{"compound": "magnesium rhodium phosphide (Mg3Rh5P2)", "space_group": "No. 127", "method": "DFT-r2SCAN", "energy above hull [meV/atom]": 0.0, "cohesive energy [eV/atom]": 4.65, "states at Fermi level [per eV per atom]": 0.28, "unenhanced Sommerfeld coefficient [mJ/(mol K²)]": 6.6, "density [g/cm³]": 7.31}